Simulation summary

Task: estimate the r2SCAN+U result for LiFeSi2O6 pyroxene (space group C2/c) (element: Li).
Answer: energy above hull after full Li removal 153 meV atom⁻¹